Computed values

Calculations on tetragonal Pt₅Rh₄ [I4/mmm] with DFT (r2SCAN) (remark: metallic, and in good metals electrons carry most of the heat) yield a Pugh's ratio B/G of 2.39, a longitudinal sound velocity of 4.67 km s⁻¹, a vt of 2.42 km s⁻¹, an average sound velocity of 2.71 km s⁻¹, a Debye temperature of 329 K and a κ_min of 0.88 W m-1 K-1.

With DFT (r2SCAN), we obtain for orthorhombic ZnAuLa [Pnma] (remark: metallic, and in good metals electrons carry most of the heat) a Pugh's ratio B/G of 3.16, a longitudinal sound velocity of 3.11 km s⁻¹, a vt of 1.47 km s⁻¹, an average sound velocity of 1.65 km s⁻¹, a Debye temperature of 173 K and a κ_min of 0.42 W m-1 K-1.